Computed values

Task: estimate the HSE06 result for Mg3Ca in Pm-3m.
Answer: density of states within about 0.2 eV of the Fermi energy 0.517 states/eV per atom and average electron speed at the Fermi level 8.349 10⁵ m/s

Task: estimate the PBEsol result for a (1 1 0) slab of WNbTaSi6 in Fmm2, orthorhombic (thickness t = 8.0 Å).
Answer: density of states within about 0.2 eV of the Fermi energy 0.446 states/eV per atom

Q: What does BEEF-vdW give for Au2CaSi in R-3m, rhombohedral (at the lattice parameters of CaCu2Si)?
A: The density of states within about 0.2 eV of the Fermi energy is 0.387 states/eV per atom and the average electron speed at the Fermi level is 8.215 10⁵ m/s.

Task: estimate the PBEsol result for Pd3In in Pm-3m.
Answer: density of states within about 0.2 eV of the Fermi energy 0.828 states/eV per atom and average electron speed at the Fermi level 3.502 10⁵ m/s

Task: estimate the HSE06 result for Ir2GeSb in Pmc21, orthorhombic.
Answer: density of states within about 0.2 eV of the Fermi energy 0.119 states/eV per atom

Q: What does r2SCAN+SOC give for InZnCa in C2/m, monoclinic?
A: The density of states within about 0.2 eV of the Fermi energy is 0.361 states/eV per atom.

Task: estimate the PBEsol result for AuPd2 in Immm, orthorhombic.
Answer: density of states within about 0.2 eV of the Fermi energy 1.446 states/eV per atom, average electron speed at the Fermi level 2.809 10⁵ m/s, Drude ħω_p (rms average over x, y and z) 6.283 eV, ρ0λ averaged over transport directions 6.529 10⁻¹⁶ Ω m² and E − E(I4/mmm) -3.98 meV per atom

Task: estimate the r²SCAN result for a (1 1 0) slab of AlCoRuHf in F-43m, cubic (thickness t = 8.6 Å).
Answer: density of states within about 0.2 eV of the Fermi energy 0.530 states/eV per atom